{"formula": "cesium sodium yttrium chloride", "sg": "Fm-3m", "xc": "r2SCAN+rVV10", "rigidity modulus [GPa]": 14.2, "Young's modulus [GPa]": 35.8, "negative ratio of transverse to axial strain": 0.26, "mass per unit volume [g/cm3]": 3.26, "bulk modulus (K) [GPa]": 24.6, "universal anisotropy index (5G_V/G_R + K_V/K_R − 6)": 0.38}
{"formula": "NbMoW2Ru4Co8", "sg": "I4mm", "xc": "OFR2", "average DOS within approximately ±0.4 eV of the Fermi level [states/eV per atom]": 0.857}
{"formula": "ZnNi4O8", "sg": "R-3m", "xc": "r2SCAN+U", "linear pressure coefficient of E_g [meV/GPa]": -31.6, "theoretical change in band gap per unit volumetric strain [eV]": 3.71, "theoretical rate of change of the minimum vertical gap with the natural logarithm of volume [eV]": 3.72, "slope of ln(magnetic moment) vs. ln(volume)": -0.08, "bulk modulus (K) [GPa]": 117}
{"formula": "RaSrBiSbO6", "sg": "F-43m", "xc": "r²SCAN", "theoretical band gap [eV]": 2.16}
{"formula": "Bi2OSe2", "sg": "Cmc2_1", "case": "at a temperature of 300 K", "xc": "r2SCAN+rVV10", "median v_g (heat carriers, lowest-κ direction) [km/s]": 1.1, "median lifetime of phonons carrying heat along the worst-conducting direction [ps]": 11}
{"formula": "BOS", "sg": "P1", "case": "CB electrons", "xc": "r2SCAN with spin–orbit coupling", "thermoelectric power (TEP) at 900 K with doping of 1e+18 per cubic centimetre [μV K⁻¹]": -755, "thermoelectric power (TEP) at 900 K with doping of 1e+19 per cubic centimetre [μV K⁻¹]": -558, "thermoelectric power (TEP) at 900 K with doping of 1e+20 per cubic centimetre [μV K⁻¹]": -360, "thermoelectric power (TEP) at 900 K with doping of 1e+21 per cubic centimetre [μV K⁻¹]": -155}
{"formula": "CuSc6S5", "sg": "C2/m", "xc": "r²SCAN", "density of electronic states at ε_F [per eV per atom]": 0.36}
{"formula": "B1 lutetium monotelluride", "xc": "r2SCAN+rVV10", "remark": "metallic, and in good metals electrons carry most of the heat", "bulk/shear modulus ratio": 3.09, "longitudinal elastic wave velocity (v_l) [km/s]": 3.39, "transverse wave speed c_T [km/s]": 1.61, "Debye-averaged speed of sound [km/s]": 1.82, "Debye characteristic temperature [K]": 180, "amorphous limit of the lattice thermal conductivity [W m⁻¹ K⁻¹]": 0.41}
{"formula": "Zr2Pt2Zn3", "sg": "C2/m", "xc": "r²SCAN", "colour parameter L*": 77, "a* (CIELAB colour)": 1, "b* value": 5, "metric chroma C*_ab": 5}
{"formula": "PuVF6", "sg": "P-1", "xc": "r2SCAN+U", "conduction-band effective mass [m0]": 15.00}
{"formula": "VCr2B2", "sg": "P4/mbm", "xc": "r²SCAN", "imaginary part of the interband dielectric function at 0.5 eV": 64, "imaginary part of the interband dielectric function at 0.75 eV": 42, "imaginary part of the interband dielectric function at 1 eV": 36, "imaginary part of the interband dielectric function at 1.25 eV": 30, "imaginary part of the interband dielectric function at 1.5 eV": 27, "imaginary part of the interband dielectric function at 2 eV": 27}
{"formula": "fergusonite lutetium tantalate", "sg": "C2/c", "case": "CB electrons", "xc": "r2SCAN with spin–orbit coupling", "thermoelectric power (TEP) at 300 K with doping of 1e+18 per cubic centimetre [μV K⁻¹]": -661, "thermoelectric power (TEP) at 300 K with doping of 1e+19 per cubic centimetre [μV K⁻¹]": -463, "thermoelectric power (TEP) at 300 K with doping of 1e+20 per cubic centimetre [μV K⁻¹]": -268, "thermoelectric power (TEP) at 300 K with doping of 1e+21 per cubic centimetre [μV K⁻¹]": -100}
{"formula": "Pd12GeBi3", "sg": "P4/mmm", "xc": "r²SCAN", "imaginary part of the interband dielectric function at 3 eV": 12, "imaginary part of the interband dielectric function at 5 eV": 7.4}
{"formula": "dimagnesium carbide", "sg": "Fm-3m", "xc": "HISS", "theoretical largest eigenvalue gap in the neighborhood of the Fermi level [eV]": 1.756, "theoretical highest occupied to lowest unoccupied eigenvalue gap [eV]": 1.756}
{"formula": "arsenopyrite-type RuSbTe", "sg": "P2_1/c", "xc": "PBEsol", "lowest q = 0 optical phonon frequency ν_opt (minus sign if imaginary) [cm-1]": 78.82, "average lattice thermal conductivity at 300 K [W m⁻¹ K⁻¹]": 18.41, "average lattice thermal conductivity of the isotopically pure crystal at 300 K [W m⁻¹ K⁻¹]": 19.48}
{"formula": "Ga7BN8", "sg": "Cm", "case": "(001) surface, ending in GaBN2 over Ga2N2, from the bulk band edges", "xc": "r²SCAN", "conduction band minimum below the vacuum level [eV]": 3.62}
{"formula": "K2SeSO5", "sg": "P1", "xc": "GW (G0W0 from HSE06)", "theoretical band gap [eV]": 7.58}
{"formula": "RbCuNpSe3", "sg": "Cmcm", "xc": "r2SCAN+rVV10", "magnitude of m_s(Np) with SOC [μB]": 2.90}
{"formula": "Sr2Si2Se5", "sg": "P2_1/c", "case": "V(Se) center, lattice site 4e (0.09, 0.08, 0.94), growth environment where the defect forms most readily", "xc": "r2SCAN+rVV10 with HSE06 band edges", "remark": "further charges may be stable", "formation energy for E_F in the middle of the band gap [eV]": 1.35}
{"formula": "KF(100) [Fm-3m] covered by ScPt(110) [Pm-3m], coincidence cell 2", "xc": "r2SCAN+rVV10", "remark": "this method failed a lab check: work of separation", "work of separation (WoS) [J/m²]": 0.684}
{"formula": "TlSrO2", "sg": "Cmmm", "xc": "the study of doping limits (r2SCAN, against HSE06's band edges)", "E_F − E_V at the p-type doping limit [eV]": 0.73}
{"formula": "Zr2Ga", "sg": "I4/mcm", "xc": "SCAN", "a-axis length [Å]": 6.690, "cell parameter along the c axis [Å]": 5.421, "experiment": "a = 6.712, c = 5.443 Å (CuAl2 type)"}
{"formula": "Y3Se4(100)", "sg": "C2/m", "case": "terminated by half a plane of Y, with 2 Se beneath", "xc": "r2SCAN+rVV10", "specific surface energy [J/m²]": 0.95}
{"formula": "Ce2AmN3", "sg": "Immm", "xc": "r²SCAN", "magnitude of m_s(Ce) with SOC [μB]": 0.38, "magnitude of m_s(Am) with SOC [μB]": 5.49}
{"formula": "CaSn2N2", "sg": "R-3m", "xc": "r2SCAN+rVV10", "B_0 [GPa]": 46}
{"formula": "CsMnRhCl6", "sg": "P312", "xc": "r2SCAN+U+rVV10", "Mn quadrupolar coupling constant C_Q (absolute value) [MHz]": 8.89, "highest Mn NQR frequency [MHz]": 2.67, "V_zz at the Rh nucleus [×10²¹ V/m²]": 0.74, "η_Q(Rh)": 0.00, "V_zz at the Cl nucleus [×10²¹ V/m²]": 16.9, "η_Q(Cl)": 0.57}
{"formula": "Ta4W3Pd", "sg": "Pmmm", "xc": "r²SCAN", "theoretical band gap with SOC [eV]": 0.00}
{"formula": "GaGe2As", "sg": "I-42d", "case": "face: (0 0 1)", "xc": "a learned potential, on slabs that it relaxed and DFT didn't", "average surface energy of the equilibrium crystal shape from slabs relaxed with a machine-learned potential rather than DFT [J/m²]": 0.91, "surface area share of the dominant form in the equilibrium morphology (slabs relaxed by ML potential, not DFT) [%]": 49, "equilibrium morphology flatness from MLFF-optimised slabs without DFT re-optimisation": 1.02, "elongation of the equilibrium crystal shape from slabs relaxed with a machine-learned potential rather than DFT": 1, "ECS sphericity from MLFF-relaxed slabs without DFT relaxation": 0.95, "relative area of the {001} form in the equilibrium morphology (slabs optimised with a machine-learning force field, not by DFT) [%]": 3}
{"formula": "beta-zirconium nitride bromide", "case": "V(Zr) center", "xc": "r2SCAN+rVV10 with HSE06 band edges", "no. of unpaired e⁻ (charge +2)": 0.00, "no. of unpaired e⁻ (charge -2)": 0.00, "no. of unpaired e⁻ (charge -3)": 1, "no. of unpaired e⁻ (charge -4)": 0.00}
{"formula": "Zr2FeNiIr2Al2", "sg": "P-4m2", "xc": "r²SCAN", "occupation n_5d per Ir atom": 8.0, "band center ε_5d − E_F of occupied Ir states [eV]": -3.39, "occupation n_3p per Al atom": 2.4, "band center ε_3p − E_F of occupied Al states [eV]": -3.64}
{"formula": "Fe2Co5Ir", "sg": "I4/mmm", "xc": "r²SCAN", "B_0 [GPa]": 217}
{"formula": "sodalite-type Li4Al3Ge3O12Br", "case": "at a temperature of 600 K", "xc": "r²SCAN", "median free path ℓ of the phonons that carry heat [nm]": 41, "median group speed of heat-conducting phonon modes [km/s]": 2.8, "median τ of heat-carrying phonons [ps]": 12}